DFT results

formula, symmetry, method, result
WLaBa2O6, P2_1/c, r2SCAN+U, field gradient Vzz (Ba) -7.02 ×10²¹ V/m²; field gradient's asymmetry (Ba) 0.38; quadrupole coupling size (Ba) 40.1 MHz; highest NQR line (Ba) 20.5 MHz; field gradient Vzz (La) 7.56 ×10²¹ V/m²; field gradient's asymmetry (La) 0.39
AcKTe2O8, C2/m, r2SCAN, field gradient Vzz (K) 1.98 ×10²¹ V/m²; field gradient's asymmetry (K) 0.73; quadrupole coupling size (K) 2.88 MHz; highest NQR line (K) 1.57 MHz; field gradient Vzz (Ac) 17.5 ×10²¹ V/m²; field gradient's asymmetry (Ac) 0.27